Crystal & Symmetry & Functional & Result \\
\hline
cubic Li$_4$LaCu$_3$F$_{12}$ & Im-3, #204 & r²SCAN+U & volume of the conventional unit cell 409.6 Å³; number of formula units Z 2 \\
hexagonal TiPtGa & P6$_3$/mmc, #194 & PBE & unit cell volume 93.12 Å³; number of atoms in the cell 6; volume per atom 15.52 Å³ \\